compound & symmetry & system & functional & remark & result & observed \\
\hline
K4Cu3MgF12 & Cmmm & - & r2SCAN & - & energy above the hull (EAH) 21 meV atom⁻¹; energy of cohesion 4.03 eV/atom; Fermi-level density of states 0.13 per eV per atom; unenhanced Sommerfeld coefficient γ 6.2 mJ/(mol K²); ρ_calc 3.87 g cm⁻³ & - \\
Ti2ZnAl3 & Cmmm & (100) surface, 3.8 Å film & PBEsol+DMFT & - & γ 21.000 mJ/(mol K²) & - \\
LiTaO3 & P-1 & - & r2SCAN & - & heat capacity Cv at 50 K 12.5 J/(mol K); heat capacity Cv at 100 K 34.0 J/(mol K); heat capacity Cv at 200 K 71.0 J/(mol K); heat capacity Cv at 298 K 92.0 J/(mol K); heat capacity Cv at 600 K 114.5 J/(mol K); heat capacity Cv at 1000 K 121.0 J/(mol K) & LiTaO3 (R3c): heat capacity = 102 J/(mol K) (single crystal) \\
cubic Sm2O3 & Ia-3 & - & r2SCAN & - & heat capacity Cv at 50 K 19.0 J/(mol K); heat capacity Cv at 100 K 47.5 J/(mol K); heat capacity Cv at 200 K 86.0 J/(mol K); heat capacity Cv at 298 K 103.5 J/(mol K); heat capacity Cv at 600 K 118.5 J/(mol K); heat capacity Cv at 1000 K 122.5 J/(mol K) & heat capacity = 114 J/(mol K) (Mn2O3 type, 298 K) \\
rhombohedral Cu2Pt7Y3 & R-3m & - & r2SCAN & - & energy above the hull (EAH) 31 meV atom⁻¹; energy of cohesion 5.93 eV/atom; Fermi-level density of states 0.61 per eV per atom; unenhanced Sommerfeld coefficient γ 17.2 mJ/(mol K²); ρ_calc 13.77 g cm⁻³; energy of formation including the spin-orbit interaction -0.919 eV/atom & - \\
hafnium aluminum yttrium lanthanum oxide glass (Al/(Hf+Al+Y+La) = 0.2, Y/(Hf+Al+Y+La) = 0.15, La/(Hf+Al+Y+La) = 0.14) & - & - & r2SCAN+rVV10 & a learned potential made the glass & vibrational entropy S_vib at room temperature 2.42 k_B per atom; vibrational zero-point energy 68.1 meV atom⁻¹ & - \\
tetragonal Ga2CuIr2MnV2 & P-4m2 & - & r2SCAN & - & energy above the hull (EAH) 74 meV atom⁻¹; energy of cohesion 4.93 eV/atom; Fermi-level density of states 0.36 per eV per atom; unenhanced Sommerfeld coefficient γ 6.80 mJ/(mol K²); ρ_calc 11.47 g cm⁻³; energy of formation including the spin-orbit interaction -0.374 eV/atom & - \\
orthorhombic Nb3Ti3Sb2 & Pmm2 & - & r2SCAN & - & energy above the hull (EAH) 23 meV atom⁻¹; energy of cohesion 5.19 eV/atom; Fermi-level density of states 1.16 per eV per atom; unenhanced Sommerfeld coefficient γ 21.84 mJ/(mol K²); ρ_calc 7.66 g cm⁻³; energy of formation including the spin-orbit interaction -0.379 eV/atom & - \\
orthorhombic NiNd2B10 & Pbam & - & r2SCAN & - & energy above the hull (EAH) 0.0 meV atom⁻¹; Fermi-level density of states 0.16 per eV per atom; unenhanced Sommerfeld coefficient γ 4.9 mJ/(mol K²); ρ_calc 5.73 g cm⁻³ & - \\
tetragonal Cd4TeSeS2 & I-42m & - & r2SCAN+rVV10 & - & heat capacity Cv at 50 K 83.2 J/(mol K); heat capacity Cv at 100 K 139.2 J/(mol K); heat capacity Cv at 200 K 179.2 J/(mol K); heat capacity Cv at 298 K 189.6 J/(mol K); heat capacity Cv at 600 K 196.8 J/(mol K); heat capacity Cv at 1000 K 198.4 J/(mol K) & - \\
cubic GaRuMo6 & Pm-3 & - & r2SCAN & - & energy above the hull (EAH) 80 meV atom⁻¹; energy of cohesion 5.39 eV/atom; Fermi-level density of states 1.07 per eV per atom; unenhanced Sommerfeld coefficient γ 20.16 mJ/(mol K²); ρ_calc 10.2 g cm⁻³ & - \\
hexagonal Bi2AuAgSr2 & P-6m2 & - & r2SCAN+rVV10 & - & energy above the hull (EAH) 1 meV atom⁻¹; energy of cohesion 3.43 eV/atom; Fermi-level density of states 0.04 per eV per atom; unenhanced Sommerfeld coefficient γ 0.54 mJ/(mol K²); ρ_calc 8.45 g cm⁻³; energy of formation including the spin-orbit interaction -0.750 eV/atom & - \\
cubic Pt3PdGe8 & Pm-3m & - & PBEsol+DMFT & - & γ 7.60 mJ/(mol K²) & - \\
rhombohedral GaHgSbTe & R3m & - & r2SCAN+rVV10, harmonic & - & r²SCAN maximum phonon frequency ω_max 215 1/cm; r²SCAN-calculated S_vib at 298 K 184.0 J/(mol K); frequency of the most unstable phonon mode from r2SCAN (negative, or 0 if all modes are stable) 0 1/cm; one-dimensional root-mean-square displacement of tellurium at 0 K from r2SCAN 0.0423 Å; mean vibration frequency of tellurium atoms with the r²SCAN meta-GGA 113 1/cm; ⟨F⟩_Te (r²SCAN) 112 N/m & - \\
triclinic Fe2Tl3Cl8 & P-1 & - & r2SCAN+U+rVV10 & - & energy above the hull (EAH) 58 meV atom⁻¹; Fermi-level density of states 0.70 per eV per atom; unenhanced Sommerfeld coefficient γ 21.3 mJ/(mol K²); ρ_calc 4.53 g cm⁻³; energy of formation including the spin-orbit interaction -1.072 eV/atom & - \\
orthorhombic ZnAg14Si & Amm2 & - & r2SCAN & - & energy above the hull (EAH) 62 meV atom⁻¹; energy of cohesion 2.84 eV/atom; Fermi-level density of states 0.30 per eV per atom; unenhanced Sommerfeld coefficient γ 11.4 mJ/(mol K²); ρ_calc 9.83 g cm⁻³ & - \\